PBE run on double perovskite Cs2TlAgBr6 finished: average volume per atom = 36.1 Å^3/atom
r2SCAN+D3(BJ) run on CuIn2AsS2 in I-4m2, No. 119 finished: average volume per atom = 23.2 Å^3/atom